DFT results

tetragonal Ru<sub>2</sub>LaGeP (I4mm) / r2SCAN / wavelength (dip in reflectance): 390 nm / reflectance (dip in reflectance): 39 %
trigonal Co<sub>2</sub>MgSrGe<sub>2</sub> (P-3m1) / r2SCAN + SOC / orbital moments (spins along a, Co): 0.072 μB
orthorhombic lanthanum orthoborate (Cmcm) / r2SCAN / hole mass (along c): 1.4 m_e / hole mass (along b): 3.4 m_e / hole mass (along a): 14 m_e
VSn2Pt2S10 (P-3m1) / rev-vdW-DF2 / formation energy: -0.56 eV per atom
monoclinic PuCsF<sub>5</sub> (C2/c) / r2SCAN shifted to the HSE06 gap / onset of direct absorption at 1 per μm: 3.85 eV / calculated onset above band gap: 0.09 eV / onset of direct absorption at 10 per μm: 7.47 eV / direct absorption at 589 nm: 0.00 per μm / efficiency of an ideal solar cell 0.5 μm thick by direct absorption: 0.2 %
orthorhombic SnNb<sub>5</sub>(100) surface (Cmmm), 9.2 Å thick layer / r2SCAN / mean distance to the nearest neighbour: 2.805 Å / distance between the film's outermost nuclei: 7.092 Å / shortest distance between two atoms: 2.761 Å
hexagonal cadmium(II) selenide / r2SCAN+rVV10 / bulk modulus: 54 GPa; vs measured: bulk modulus 54 GPa (polycrystal, 298 K)
CaZr2H7 (I4mm) / r2SCAN / mean interband ε2 from 800 to 2500 nm: 20